Formula & Space group & Theory & Result \\
\hline
rock-salt tantalum monocarbide & - & revPBE & volume of the conventional unit cell (8 atoms) 90.82 Å³ \\
Ag2 Ba3 Pd2 & Immm & PET-OMat-S (machine-learned potential) & volume of the conventional unit cell 440.2 Å³; number of atoms in the cell 14 \\